We ran r²SCAN+U on MnTaMoO₆ [P4₂nm, tetragonal] (at 600 K) and found that its third-order anharmonic force in classically sampled thermal configurations as a percent of the harmonic force is 21, its four-phonon scattering as a percentage of all scattering of heat-carrying phonons is 18 and its coherences' conductivity κ_C as a percentage of total lattice thermal conductivity is 32.

We ran DFT (r2SCAN) on MnFe₂Ga₃ [Cmmm, orthorhombic] and found that its shear modulus of elasticity is 66 GPa and its modulus of elasticity is 169 GPa.

We ran DFT (r2SCAN) on Mo2AlB2 [P4/mbm] (remark: metallic, and in good metals electrons carry most of the heat) and found that its Pugh's ductility index (B/G) is 1.67, its speed of longitudinal sound waves is 8.21 km/s, its S-wave velocity V_S is 4.74 km/s, its average sound velocity is 5.26 km/s, its Debye temperature is 708 K and its lower limit of lattice thermal conductivity is 2.0 W m⁻¹ K⁻¹.

We ran hybrid DFT (HSE06) on a phosphorus vacancy (V_P) in NaZnP [P4/nmm, tetragonal] (remark: further charges may be stable) and found that its (+/0) defect level above the top of the valence band is 1.30 eV, its donor ionization energy (+/0) is 0.47 eV, its acceptor ionization energy (0/-) is 1.39 eV and its (0/-) defect level below the bottom of the conduction band is 0.38 eV.

We ran DFT (r2SCAN) on Rh₂VSi [I4/mmm, tetragonal] and found that its magnetization M is 0.00 μB/atom.

When CrCo₅P [P4/mmm, tetragonal] is calculated with DFT (r2SCAN), the 450 nm reflectance is 63 %, the 550 nm reflectance is 64 %, the 633 nm reflectance is 64 % and the 650 nm reflectance is 63 %.

We ran hybrid DFT (HSE06) on Rb₂TcBr₄F₂ [C2/m, monoclinic] and found that its theoretical band gap is 2.85 eV.

We ran rMS-RPBEl on FeZn₂Al₆ [P-62m, hexagonal] (-0.5% biaxial strain in the (0001) plane) and found that its density of states N(E) averaged over approximately E_F ± 0.2 eV is 0.394 states/eV per atom.

When Na₂AuBi [Cmcm, orthorhombic] is calculated with r²SCAN+rVV10, the ΔE_f is -0.41 eV atom⁻¹.

We ran DFT (r2SCAN) on MoNi₆Sb [Pmm2, orthorhombic] and found that its N(E_F) is 0.74 per eV per atom.

When negative charge carriers (e⁻) in LuAlO₃ [I4/mcm, tetragonal] is calculated with HSE06+SOC, the S at carrier concentration 1e+18 cm⁻³ and T = 900 K is -590 μV K⁻¹, the S at carrier concentration 1e+19 cm⁻³ and T = 900 K is -392 μV K⁻¹, the S at carrier concentration 1e+20 cm⁻³ and T = 900 K is -202 μV K⁻¹ and the S at carrier concentration 1e+21 cm⁻³ and T = 900 K is -63 μV K⁻¹.

We ran r²SCAN+SOC on NaIBr₄ [C2/c, monoclinic] and found that its r2SCAN-calculated gap including spin-orbit effects is 1.88 eV.